Calculated properties

formula & symmetry & observed & method & remark & result \\
\hline
P5N5Br10 & P-1 & P5N5Br10 (Pnma): density 3.18 g/cm³ (single crystal, X-ray) & r2SCAN+rVV10 & - & energy above the convex hull 0.0 meV atom⁻¹; cohesive energy (E$_{coh}$) 3.23 eV/atom; mass density 3.33 g/cc \\
BaIn$_{2}$P$_{2}$ & R$\bar{3}$m, No. 166 & - & r2SCAN+rVV10 & - & energy above the convex hull 7 meV atom⁻¹; cohesive energy (E$_{coh}$) 3.69 eV/atom; mass density 5.13 g/cc \\
K$_{2}$Al$_{2}$Si$_{3}$S$_{10}$ & Fdd2, No. 43 & - & r2SCAN+rVV10 & - & energy above the convex hull 37 meV atom⁻¹; cohesive energy (E$_{coh}$) 4.33 eV/atom; mass density 2.11 g/cc \\
K$_{3}$Ge(OH)S$_{3}$·H$_{2}$O & P$\bar{1}$, No. 2 & K3GeS3(OH)(H2O) (triclinic): density 2.306 g/cm³ (203 K, calculated from X-ray cell) & r2SCAN meta-GGA & - & energy above the convex hull 0.0 meV atom⁻¹; cohesive energy (E$_{coh}$) 3.57 eV/atom; mass density 2.30 g/cc \\
Sr$_{2}$La$_{2}$MgMnO$_{8}$ & P4/mmm, No. 123 & - & r2SCAN+U & - & energy above the convex hull 78 meV atom⁻¹; mass density 5.97 g/cc \\
Au(SeO$_{3}$)Cl & P$\bar{1}$, No. 2 & - & r2SCAN+rVV10 & - & energy above the convex hull 0.0 meV atom⁻¹; cohesive energy (E$_{coh}$) 3.30 eV/atom; mass density 5.67 g/cc; DFT+SOC formation energy -0.580 eV/atom \\
Ag$_{2}$Cr$_{3}$TaS$_{8}$ & P2/m, No. 10 & - & r2SCAN meta-GGA & - & energy above the convex hull 17 meV atom⁻¹; cohesive energy (E$_{coh}$) 4.29 eV/atom; mass density 4.99 g/cc; DFT+SOC formation energy -0.871 eV/atom \\
C$_{15}$H$_{13}$ClO$_{4}$ & P$\bar{1}$, No. 2 & - & r2SCAN+rVV10 & - & energy above the convex hull 211 meV atom⁻¹; cohesive energy (E$_{coh}$) 5.08 eV/atom; mass density 1.56 g/cc \\
SrZrO3 & R-3c & SrZrO3 (Pnma): density 5.45 g/cm³ & r2SCAN meta-GGA & - & energy above the convex hull 7 meV atom⁻¹; cohesive energy (E$_{coh}$) 6.79 eV/atom; mass density 5.40 g/cc \\
BaMoO$_{3}$ & Cm, No. 8 & BaMoO3 (perovskite type, Pm-3m): density 7.079 g/cm³ (X-ray cell volume) & r2SCAN+U & - & energy above the convex hull 107 meV atom⁻¹; mass density 6.41 g/cc \\
monazite-(Nd) (NdPO$_{4}$) & - & density 5.43 g/cm³ (monazite, natural mineral, calculated from cell) & r2SCAN meta-GGA & 4f levels left out & energy above the convex hull 0.0 meV atom⁻¹; mass density 5.39 g/cc \\
K$_{2}$HgZnF$_{6}$ & Fm$\bar{3}$m, No. 225 & - & r2SCAN meta-GGA & - & energy above the convex hull 25 meV atom⁻¹; cohesive energy (E$_{coh}$) 3.37 eV/atom; mass density 4.87 g/cc; DFT+SOC formation energy -2.475 eV/atom \\
Cu$_{2}$Ti$_{3}$P$_{6}$TeO$_{24}$ & R3, No. 146 & - & r2SCAN meta-GGA & - & energy above the convex hull 62 meV atom⁻¹; cohesive energy (E$_{coh}$) 5.45 eV/atom; mass density 3.51 g/cc; DFT+SOC formation energy -2.315 eV/atom \\
C$_{18}$H$_{28}$CoN$_{14}$O$_{2}$S$_{2}$ & P$\bar{1}$, No. 2 & - & r2SCAN+rVV10 & - & energy above the convex hull 196 meV atom⁻¹; cohesive energy (E$_{coh}$) 4.56 eV/atom; mass density 1.58 g/cc \\
RbKZrF$_{6}$ & P$\bar{3}$1c, No. 163 & - & r2SCAN meta-GGA & - & energy above the convex hull 44 meV atom⁻¹; cohesive energy (E$_{coh}$) 5.04 eV/atom; mass density 2.96 g/cc \\
NaTlP$_{2}$O$_{7}$ & P$\bar{1}$, No. 2 & - & r2SCAN meta-GGA & - & energy above the convex hull 0.0 meV atom⁻¹; cohesive energy (E$_{coh}$) 4.79 eV/atom; mass density 4.82 g/cc; DFT+SOC formation energy -2.067 eV/atom \\